DFT results

| crystal | symmetry | method | result |
|---|---|---|---|
| LaAsP2 | C2/m, No. 12 | r2SCAN meta-GGA | unit-cell volume (16 atoms) 344.1 Å³ |
| MnFe3PtNi | Pm, No. 6 | DFT (PBEsol) | volume of the conventional unit cell (6 atoms) 69.89 Å³ |
| Cu2MnVS4 | Pm, No. 6 | r2SCAN meta-GGA | unit-cell volume (Z = 1) 133.0 Å³; volume per atom 16.63 Å³ |
| TiCo2Sn | P4/mmm, No. 123 | DFT (PBEsol) | unit cell volume 54.92 Å³; number of atoms in the cell 4; volume per atom 13.73 Å³ |
| LaY2NbO7 | Cmcm, No. 63 | SevenNet-0+D3(BJ) (machine-learned potential) | conventional cell volume 603.5 Å³; number of atoms in the cell 44 |
| Pd2AsTe3 | P-3m1, No. 164 | rev-vdW-DF2 | volume of the unit cell (Z = 2) 290.6 Å³; volume per atom 24.21 Å³ |
| BiGe6As | R3m, No. 160 | PET-OMat-S (machine-learned potential) | unit cell volume (hexagonal axes) 542.7 Å³; number of formula units Z 3 |
| Cu4Au11Zn9 | Cmmm, No. 65 | r2SCAN meta-GGA | unit-cell volume (Z = 2) 733.0 Å³ |